{"compound": "Ti5CrFe4", "space_group": "P4/mmm", "method": "r²SCAN", "states at the Fermi level [per eV per atom]": 0.43}
{"compound": "orthorhombic Al1 Pt1 Zr2", "space_group": "Amm2", "method": "r²SCAN", "states at the Fermi level [per eV per atom]": 0.95}
{"compound": "TaNb6Mo3", "space_group": "P21/m", "method": "r²SCAN", "states at the Fermi level [per eV per atom]": 0.92}
{"compound": "U6Fe16Si7", "space_group": "Fm-3m", "method": "r²SCAN", "states at the Fermi level [per eV per atom]": 0.90}
{"compound": "HfTi2Fe4As4", "space_group": "Pm", "method": "r²SCAN", "states at the Fermi level [per eV per atom]": 0.40}
{"compound": "monoclinic Al2 Cu1 Ni4", "space_group": "P2_1/m", "method": "r²SCAN", "states at the Fermi level [per eV per atom]": 0.54}
{"compound": "orthorhombic Cu2 Mg6 Zn1", "space_group": "Immm", "method": "r²SCAN", "states at the Fermi level [per eV per atom]": 0.34}
{"compound": "monoclinic Fe2C2N3H3F5", "space_group": "C2/c", "method": "r²SCAN", "states at the Fermi level [per eV per atom]": 0.17}
{"compound": "tetragonal Bi1 Ga2 Zr5", "space_group": "I4/mcm", "method": "r²SCAN", "states at the Fermi level [per eV per atom]": 0.91}
{"compound": "tetragonal Co1 Fe1 Pd1 Pt1", "space_group": "I-4m2", "method": "r²SCAN", "states at the Fermi level [per eV per atom]": 0.44}
{"compound": "orthorhombic B1 Ni4 Zn1", "space_group": "Immm", "method": "r²SCAN", "states at the Fermi level [per eV per atom]": 0.50}
{"compound": "hexagonal Au1 Ca1 La1", "space_group": "P-62m", "method": "r²SCAN", "states at the Fermi level [per eV per atom]": 1.04}
{"compound": "Pd5Pt4Al4", "space_group": "I4/m", "method": "r²SCAN", "states at the Fermi level [per eV per atom]": 0.35}
{"compound": "tetragonal Bi1 Ge3 Pd4 Sr2", "space_group": "P-4m2", "method": "r²SCAN", "states at the Fermi level [per eV per atom]": 0.45}
{"compound": "triclinic Mo2 Ta2 Ti4 W1", "space_group": "P-1", "method": "r²SCAN", "states at the Fermi level [per eV per atom]": 0.94}
{"compound": "IrHCl6", "space_group": "C2/m", "method": "r²SCAN+rVV10", "states at the Fermi level [per eV per atom]": 0.48}
{"compound": "cubic Al1 Hf1 Pd1 Pt1", "space_group": "F-43m", "method": "r²SCAN", "states at the Fermi level [per eV per atom]": 0.49}
{"compound": "ZnMnAlS4", "space_group": "Imma", "method": "r²SCAN", "states at the Fermi level [per eV per atom]": 0.23}
{"compound": "monoclinic Ag2 Ba3 Pd4", "space_group": "C2/m", "method": "r²SCAN", "states at the Fermi level [per eV per atom]": 0.38}
{"compound": "trigonal Ce2 H1 N2", "space_group": "P-3m1", "method": "r²SCAN", "states at the Fermi level [per eV per atom]": 1.08}
{"compound": "tetragonal Ca1 La4 N4", "space_group": "I4/m", "method": "r²SCAN", "states at the Fermi level [per eV per atom]": 0.26}
{"compound": "tetragonal B8 Ni1 Rh18 Zn10", "space_group": "P4/mbm", "method": "r²SCAN", "states at the Fermi level [per eV per atom]": 0.28}
{"compound": "Y7PdSe5", "space_group": "Cmcm", "method": "r²SCAN+rVV10", "states at the Fermi level [per eV per atom]": 0.44}
{"compound": "monoclinic Ba3 Pd1 Rh1", "space_group": "P2_1/m", "method": "r²SCAN", "states at the Fermi level [per eV per atom]": 0.58}
{"compound": "orthorhombic Ge2 Hf2 Ir1 Rh1", "space_group": "Pmc2_1", "method": "r²SCAN", "states at the Fermi level [per eV per atom]": 0.62}
{"compound": "orthorhombic La2 Si1 Sn1", "space_group": "Amm2", "method": "r²SCAN", "states at the Fermi level [per eV per atom]": 0.71}
{"compound": "tetragonal Ag1 Au4 Ca2 Zn3", "space_group": "P-4m2", "method": "r²SCAN", "states at the Fermi level [per eV per atom]": 0.34}
{"compound": "MnRh5Al4", "space_group": "P4/mmm", "method": "r²SCAN", "states at the Fermi level [per eV per atom]": 0.16}
{"compound": "orthorhombic Co5 Mn1 Sc6", "space_group": "Immm", "method": "r²SCAN", "states at the Fermi level [per eV per atom]": 0.37}
{"compound": "tetragonal Ga6 La1 Ru1", "space_group": "P4/mmm", "method": "r²SCAN", "states at the Fermi level [per eV per atom]": 0.41}
{"compound": "ScHfZnGa", "space_group": "F-43m", "method": "r²SCAN", "states at the Fermi level [per eV per atom]": 0.42}
{"compound": "orthorhombic Ag14 Au1 Zn1", "space_group": "Amm2", "method": "r²SCAN", "states at the Fermi level [per eV per atom]": 0.26}